First-principles data

Ag [Fm-3m] by optB86b-vdW (remark: doubtful) → density of states within about 0.2 eV of the Fermi level 0.267 states/eV per atom
Cu2Mg2Se3 [R-3m, rhombohedral], temperature: 300, bands: hse06, carriers: holes, doping: 19 by phonons at Γ and the response to a field (r²SCAN+rVV10) → static permittivity, as AMSET was given it 17.9, polar phonon's effective energy 30 meV
LiFe6Ge6 [P6/mmm, hexagonal] by r2SCAN → density 7.31 g/cm³, energy above competing phases 3 meV/atom, cohesive energy 4.16 eV/atom, states at Fermi level 0.41 per eV per atom; vs observed: LiFe6Ge6 (hexagonal, P6/mmm): density = 7.21 g/cm³ (directly measured, not X-ray density)
c-boron nitride, +1% (111) biaxial strain by GLLB-SC → mean electron mass 0.39 m_e
KGaSnO4 [C2/m] by r2SCAN → density 4.67 g/cm³, energy above competing phases 24 meV/atom, cohesive energy 4.56 eV/atom
CeCu3Al6 [Amm2, orthorhombic] by PBE → volume 17.1 Å³/atom
TlSc5Te8 [C2/m, monoclinic] by HSE06 → calculated band gap 1.00 eV
TbTe [Fm-3m] by PBE → density 8.06 g/cm³, energy above competing phases 14 meV/atom, states at Fermi level 0.58 per eV per atom
LiSr2Fe2N3 [C2/c, monoclinic] by r2SCAN → hole mass in the heaviest direction 7.70 mₑ, holes' distance to the next band at their edge 1.08 eV, electrons' least distance to the next band, among the states near their edge 0.26 eV, holes' least distance to the next band, among the states near their edge 0.84 eV, distance from the electrons' edge to the other spin's 0.00 eV, distance from the holes' edge to the other spin's 0.00 eV
Ga2NAs [P3m1, trigonal] by PBE+D3(BJ) → calculated band gap 0.00 eV
Cs4AuSbCl10 [Cmmm, orthorhombic] by r²SCAN+rVV10 → net moment 0.00 μB/atom
Sr2ClF3 [Pn-3m, cubic] by LDA (remark: doubtful: the cell and its end members may not have kept one structure) → energy of mixing from SrF2 and SrCl2 in the Fm-3m structure 219.5 meV/atom
Na2Li2AgCl5 [Immm, orthorhombic] by r²SCAN+rVV10 → density 2.95 g/cm³, energy above competing phases 18 meV/atom, cohesive energy 3.35 eV/atom
CdPd3O4 [Pm-3n] by PBE → net moment 0.00 μB/atom
Ni3TeO6 (trinickel tellurate) [R-3, rhombohedral] by r²SCANh → net moment 0.00 μB/atom
InGaS2 [R3m, rhombohedral] by PBE+D3(BJ) → hole mass (harmonic mean over directions) 0.302 m_e
IrTaTe4 [P21/m] by r²SCAN+rVV10 → volume 27.2 Å³/atom
β-cristobalite silicon(IV) oxide [I-42d, tetragonal] by mBJ (remark: doubtful) → hole mass (harmonic mean over directions) 3.810 m_e
Ba2SrZr2SnO9 [Cmmm] by PBE (remark: doubtful: the cell and its end members may not have kept one structure) → energy of mixing from Ba3Zr2SnO9 and Sr3Zr2SnO9 in the Cmmm structure 0.229 meV/atom
Zr2NbB6 [R-3m, rhombohedral] by PET-OMAD-S (machine-learned potential) → volume 9.7 Å³/atom
RuSi2 [Fm-3m, cubic], at the lattice parameters of CoSi2 by PBE → density of states at the Fermi level 0.694 states/eV per atom
NbAs (niobium monoarsenide) [P-6m2, hexagonal] by PBEsol → density 8.128 g/cm³, mean distance to the nearest neighbour 2.609 Å, lattice constant a 3.381 Å, lattice constant c 3.463 Å, mean distance from the As site to its 6 nearest neighbours 2.609 Å; vs observed: NbAs (tetragonal, I41md): density = 7.93 g/cm³
CaZn2N2 [Ibca, orthorhombic] by r2SCAN → density 4.79 g/cm³, energy above competing phases 189 meV/atom, cohesive energy 3.28 eV/atom
Sr–S in GaN by VASP (PBE+U) → level above the valence edge 0.9119 eV, luminescence energy 1.94 eV, radiative electron capture coefficient 0.636 10⁻¹³ cm³/s
NbTe4I [C2/m, monoclinic] by r²SCAN+D4 → energy of formation -0.35 eV/atom
Cs2TiCl4 [Cmcm] by r2SCAN → largest atomic moment 1.32 μB, magnetisation 0.00 T
2H-tungsten(IV) telluride, two-dimensional crystal, thickness of 2 layers by rev-vdW-DF2 → cleavage energy 0.36 J/m2
D022 niobium trialuminide by r2SCAN → resistivity times mean free path, ρλ (in the basal plane) 84.72 10⁻¹⁶ Ω m², resistivity times mean free path, ρλ (along c) 70.78 10⁻¹⁶ Ω m², Poisson's ratio (Hill average) 0.170, longitudinal speed of sound in a polycrystal 7.960 km/s, transverse speed of sound in a polycrystal 5.017 km/s, elastic Debye temperature 655.7 K
BaRhH2 [P4/mmm, tetragonal] by r2SCAN → energy of formation -0.50 eV/atom
AlGa2 [Fm-3m, cubic] by RPBE → longitudinal speed of sound in a polycrystal 3.345 km/s, transverse speed of sound in a polycrystal 0.675 km/s, elastic Debye temperature 83.49 K
MoSi2-type OsAl2, ε_biax = +1% in the (110) plane, all other strains zero by PBEsol → mean distance to the nearest neighbour 2.607 Å, shortest distance from Os to its first shell of neighbours 2.607 Å, longest distance from Os to its first shell of neighbours 3.172 Å
Ti2CuAl [P4/mmm, tetragonal] by MACE-MPA-0 (machine-learned potential) → energy of formation -0.25 eV/atom